DFT results

r2SCAN+rVV10 run on Pu2H2IBr3 (#156) finished: largest spin magnetic moment in an atom-centered sphere = 4.35 μ_B